When interstitial H in K4B10O15(OH)4 [C2/c] (in the growth that favours it most) is calculated with r²SCAN with HSE06 band edges, the formation energy with Fermi level in mid gap is 1.24 eV.

When a N-on-O substitution in ScOCl [Pmmn] (under the most favorable growth conditions for the defect) is calculated with r²SCAN+rVV10 with HSE06 band edges, the formation energy with Fermi level in mid gap is 1.21 eV.

We ran r²SCAN with HSE06 band edges on F on Se's site in Cu2ZnGeSe2S2 [Pmn21] (in the growth that favours it most) and found that its formation energy with Fermi level in mid gap is 1.49 eV.

We ran r²SCAN with HSE06 band edges on an In vacancy in La$_3$InO$_6$ [Cmc2$_1$] (under the most favorable growth conditions for the defect) (remark: further charges may be stable) and found that its formation energy with Fermi level in mid gap is 1.79 eV.

When a native Mg interstitial in MgGa$_2$O$_4$ [P4$_1$22] (under the most favorable growth conditions for the defect) is calculated with r²SCAN with HSE06 band edges (remark: further charges may be stable), the formation energy with Fermi level in mid gap is 1.59 eV.

We ran r²SCAN with HSE06 band edges on an Al-on-Zr substitution in Zr$_3$O$_3$N$_2$ [Cm] (lattice site 2a (0.72 0 0.87), growth environment most favourable for its incorporation) (remark: further charges may be stable) and found that its formation energy with Fermi level in mid gap is 2.06 eV.

We ran r²SCAN with HSE06 band edges on H at an interstitial site in SrZn$_2$O$_3$ [Immm] (under the most favorable growth conditions for the defect) and found that its formation energy with Fermi level in mid gap is 0.43 eV.

When Tm on Ba's site in Ba2AlNbO6 [Fm-3m] (in the growth that favours it most) is calculated with r²SCAN with HSE06 band edges (remark: further charges may be stable), the formation energy with Fermi level in mid gap is 1.36 eV.

We ran r²SCAN with HSE06 band edges on a S-on-P substitution in CaIr$_2$P$_2$ [P3$_2$21] (under the most favorable growth conditions for the defect) and found that its formation energy with Fermi level in mid gap is 2.37 eV.

We ran r²SCAN with HSE06 band edges on a Br-on-Se substitution in BiRuSe [P2$_1$/c] (under the most favorable growth conditions for the defect) (remark: further charges may be stable) and found that its formation energy with Fermi level in mid gap is 1.34 eV.

We ran r²SCAN with HSE06 band edges on a Cu vacancy in HoCuS$_2$ [Pnma] (under the most favorable growth conditions for the defect) and found that its formation energy with Fermi level in mid gap is -0.20 eV.

When a F-on-O substitution in double perovskite Ba$_2$InSbO$_6$ (under the most favorable growth conditions for the defect) is calculated with r²SCAN with HSE06 band edges (remark: further charges may be stable), the formation energy with Fermi level in mid gap is -0.58 eV.